r2SCAN meta-GGA predicts that the neutral point defect V$_\text{Sn}$ in tetragonal strontium orthostannate (Sr$_2$SnO$_4$) in P4$_2$/ncm (Sn-rich chemical potentials) has an unrelaxed formation energy E$_f$ of 12.20 eV and a change in total magnetic moment of 2 μB.
r2SCAN meta-GGA predicts that a neutral La vacancy in LaCr2Al20 in Fd-3m (La-rich) has an unrelaxed formation energy E$_f$ of 3.20 eV and a change in total magnetic moment of -0.5 μB.